DFT results

According to r2SCAN+U, a random alloy of LuNi0.75Cr0.25O3 [P21/c] has a mean nearest neighbour distances (Ni–O) of 1.99 Å and a mean nearest neighbour distances (Cr–O) of 1.92 Å.
According to DFT (r2SCAN), the W-Ru compound WRu7 [#187] has a field gradient Vzz (W) of -7.36 ×10²¹ V/m² and a field gradient's asymmetry (W) of 0.00.
According to DFT (r2SCAN), the Ta-Rh-Co-Zn compound TaRhCoZn [#119] (at p = 10 GPa) has a lowest optical phonon at the zone centre (negative if imaginary) of 157.3 cm⁻¹.
At the DFT-PBEsol level, Ti5S4 (titanium sulfide) [#87] shows a lowest optical phonon at the zone centre (negative if imaginary) of 144.4 cm⁻¹.